{"formula": "LiCsBr2", "sg": "P4/mmm", "xc": "PBE", "volume of the unit cell [Å³]": 385.1, "number of formula units Z": 3}
{"formula": "CaMgScAg3", "sg": "I4/mmm", "xc": "r²SCAN+D3(BJ)-ATM", "volume of the unit cell (24 atoms) [Å³]": 497.0}
{"formula": "half-Heusler ZrNiGe", "sg": "F-43m", "xc": "PBEsol", "volume of the unit cell [Å³]": 197.2, "number of atoms in the cell": 12, "volume per atom [Å³]": 16.43}
{"formula": "Mg3Si2GeP6", "sg": "C2", "xc": "PBEsol", "volume of the unit cell [Å³]": 504.7, "number of atoms in the cell": 24, "volume per atom [Å³]": 21.03}
{"formula": "W3Pt", "sg": "Pm-3n", "xc": "HSE06", "volume of the unit cell [Å³]": 124.5, "number of formula units Z": 2}
{"formula": "Ca6Se3S2", "sg": "C2/m", "xc": "r²SCAN+D4", "volume of the unit cell (Z = 2) [Å³]": 584.3}
{"formula": "Ba3Ta2Se9", "sg": "P21/c", "xc": "MS2", "volume of the unit cell (Z = 4) [Å³]": 1618, "volume per atom [Å³]": 28.90}
{"formula": "H2PtO2", "sg": "P-3m1", "xc": "rev-vdW-DF2", "volume of the unit cell (5 atoms) [Å³]": 44.36}
{"formula": "Ba2CaCr10Cd", "sg": "Immm", "xc": "PBE", "volume of the unit cell [Å³]": 598.1, "number of atoms in the cell": 28}
{"formula": "Mg2AgCd", "sg": "Fm-3m", "xc": "PET-MAD-S 1.6 (machine-learned potential)", "volume of the unit cell [Å³]": 304.8, "number of formula units Z": 4}
{"formula": "InBP2", "sg": "P-4m2", "xc": "r2SCAN", "volume of the unit cell [Å³]": 142.7, "number of formula units Z": 2}
{"formula": "ZrHfZn4", "sg": "F-43m", "xc": "r2SCAN", "volume of the unit cell [Å³]": 390.9, "number of formula units Z": 4, "volume per atom [Å³]": 16.29}